Q: What does DFT (PBEsol) give for Cr2Cu2SbS6 (#12) (remark: another spin order may be lower)?
A: The total spin moment per formula unit is 5.00 μB.

Task: estimate the r2SCAN+rVV10 result for Ba(IO3)2 (Fdd2).
Answer: net magnetic moment per formula unit 0.00 μB

Q: What does r2SCAN meta-GGA give for GaSiO3 (#4)?
A: The total spin moment is 0.00 μB per formula unit.

Q: What does DFT-LDA give for LiMnNbO4 (#95) (remark: not the ground state)?
A: The net magnetic moment is 5.00 μB/formula unit.

Q: What does PBEsol+SOC give for MgFe2O3 (#71) (remark: another spin order may be lower)?
A: The total spin moment per formula unit is 7.99 μB.

Task: estimate the r2SCAN meta-GGA result for Zn16SnSi7O40 (Cm).
Answer: magnetic moment 0.00 μB/formula unit

Q: What does DFT (PBEsol) give for Ba3LaIn4 (#123)?
A: The magnetic moment is 0.00 μB per formula unit.

Task: estimate the r2SCAN meta-GGA result for NaYSi4 (#119).
Answer: net magnetic moment 0.00 μB/formula unit

Q: What does optB86b-vdW give for B2 ZrCo?
A: The net moment is 0.8 μB/formula unit.

Q: What does r2SCAN meta-GGA give for Ba2NdZn6 (Imma) (remark: 4f moments left out)?
A: The total spin moment is 0.00 μB per formula unit.

Q: What does DFT (PBEsol) give for CuNb2CS2 (P3m1)?
A: The total spin moment per formula unit is 0.00 μB.

Task: estimate the optB88-vdW result for KFeTi2O6 (#123) (remark: another spin order may be lower).
Answer: magnetic moment per formula unit 5.0 μB

Task: estimate the r2SCAN+rVV10 result for SrHf(BO3)2 (#148).
Answer: net moment 0.00 μB/formula unit

Task: estimate the r2SCAN meta-GGA result for PdPuS2 (#14).
Answer: total magnetic moment per formula unit 0.00 μB

Task: estimate the HSE06 hybrid DFT result for HgZn3Se4 (#121).
Answer: net magnetic moment 0.00 μB/formula unit

Q: What does r2SCAN+rVV10 give for Cs2Pd3S4 (#69)?
A: The magnetic moment is 0.00 μB/formula unit.